monoclinic RbCuTa2Te5 (P21/m)
functional: r2SCAN
volume of the conventional unit cell (18 atoms): 559.8 Å³

trigonal EuMn2P2 (P-3m1)
functional: PBEsol
volume of the unit cell (Z = 1): 81.68 Å³
volume per atom: 16.34 Å³

cubic KAg3ZrSe4 (P-43m)
functional: r²SCAN+D3(BJ)-ATM
unit cell volume: 267.9 Å³
number of formula units Z: 1

trigonal YGaN2 (P3m1)
functional: PBEsol
unit cell volume: 58.44 Å³
number of atoms in the cell: 4

orthorhombic HfCuGaAl (Pmmm)
functional: PBEsol
volume of the conventional unit cell (4 atoms): 61.90 Å³

hexagonal AcCuP (P63/mmc)
functional: r2SCAN
unit cell volume: 130.5 Å³
number of atoms in the cell: 6

MgMoO3 (Cc)
functional: r²SCAN+U
unit-cell volume: 218.4 Å³
number of formula units Z: 4
volume per atom: 10.92 Å³

rhombohedral Zr3C2 (R-3c)
functional: PBEsol
conventional cell volume (hexagonal axes, 30 atoms): 452.5 Å³
volume per atom: 15.08 Å³

monoclinic Y2Ir2Sn (C2/c)
functional: r2SCAN
cell volume V: 431.2 Å³
number of formula units Z: 4
volume per atom: 21.56 Å³

Ta8Pd (I4/mmm)
functional: r2SCAN
cell volume V: 317.4 Å³
number of formula units Z: 2

Ta2Co2AlAs (I-42d)
functional: r2SCAN
conventional cell volume (Z = 4): 367.0 Å³

tetragonal Tm3UPt12 (P4/mmm)
functional: r2SCAN
unit cell volume: 271.0 Å³
number of atoms in the cell: 16